First-principles data

Within r²SCAN+rVV10, LaNbS₄ (space group Pnna, orthorhombic) is found to have a unit cell volume (24 atoms) of 560.2 Å³.
LiCdSb (space group P63mc) was studied in r2SCAN, where its volume of the conventional unit cell equals 147.2 Å³, its number of atoms in the cell equals 6 and its volume per atom equals 24.53 Å³.
Within HSE06, CsNaBr2 (space group P4/nmm) is found to have a volume of the conventional unit cell of 316.0 Å³ and a number of formula units Z of 2.
Within revPBE, Rb2CuVS4 (space group Fddd) is found to have a unit cell volume of 1931 Å³ and a number of atoms in the cell of 64.
AuCuO (space group Cmme, orthorhombic) was studied in PET-OMat-S (machine-learned potential), where its conventional cell volume equals 185.7 Å³ and its number of atoms in the cell equals 12.
LuNi₂B₂C (space group I4/mmm, tetragonal) was studied in LDA, where its volume of the conventional unit cell equals 119.6 Å³, its number of formula units Z equals 2 and its volume per atom equals 9.964 Å³.
Within r2SCAN, NiRhSb₆ (space group C2/m, monoclinic) is found to have a volume of the conventional unit cell (32 atoms) of 792.6 Å³.
Rb2NbCl4Br2 (space group I4/mmm) was studied in r2SCAN, where its unit-cell volume (18 atoms) equals 539.3 Å³ and its volume per atom equals 29.96 Å³.
KGaTe₂ (space group I4̄2d, tetragonal) was studied in HSE06, where its cell volume V equals 590.1 Å³ and its number of atoms in the cell equals 16.
Within MACE-MPA-0 (machine-learned potential), Ba3OS2 (space group P-3m1) is found to have a volume of the unit cell of 176.7 Å³, a number of formula units Z of 1 and a volume per atom of 29.46 Å³.
Hg₂STe (space group R3m, rhombohedral) was studied in PBE, where its unit cell volume (hexagonal axes, 12 atoms) equals 385.6 Å³.
Within rev-vdW-DF2, D022 TaPd₃ is found to have a volume of the conventional unit cell of 122.0 Å³ and a number of formula units Z of 2.
Cd8TeSe4S3 (space group Cm) was studied in Stillinger-Weber (force field), where its cell volume V equals 873.8 Å³ and its number of formula units Z equals 2.
Within PET-OMat-S (machine-learned potential), InGaAl₂N₄ (space group Pm, monoclinic) is found to have a cell volume (8 atoms) of 97.11 Å³.
Within PBE, PbRuSe₄ (space group Cmmm, orthorhombic) is found to have a unit-cell volume (12 atoms) of 323.8 Å³.
LiAgS (space group F4̄3m, cubic) was studied in AM05, where its unit-cell volume equals 207.4 Å³ and its number of formula units Z equals 4.